DFT results

Task: estimate the r²SCAN+rVV10 result for Ca3As4 (space group Fdd2).
Answer: calculated least direct gap 0.95 eV

Q: What does HSE give for MgAl2SnN4 (space group I-42m)?
A: The calculated least direct gap is 3.38 eV.

Task: estimate the r²SCAN+U+rVV10 result for Cu2MoO4(SeO3) (space group P21/c).
Answer: calculated least direct gap 2.00 eV

Q: What does r²SCANh give for ThNH (space group R-3m)?
A: The calculated least direct gap is 2.80 eV, the calculated band gap with spin-orbit coupling is 2.56 eV, the density is 9.00 g/cm³ and the energy above competing phases is 20 meV/atom.